Computed values

PrZn5 (P6/mmm) by r²SCAN → total magnetic moment per atom 0.4 μB/atom